Computed values

Within r²SCAN, CdTi(SO4)3 in R3c is found to have a ΔHf of -1.76 eV/atom.